Computed values

We ran PBEsol+DMFT on SrCuO2 (Cmcm) (at 7.5 GPa) and found that its max. long-lived d moment (PM state) is 0.785 μ_B and its max. d-shell μ_inst is 0.918 μ_B.

When the (0001) surface of MnNi3 (R-3m) (4.0 Å film) is calculated with PBEsol+DMFT, the max. long-lived d moment (PM state) is 3.757 μ_B and the max. d-shell μ_inst is 3.866 μ_B.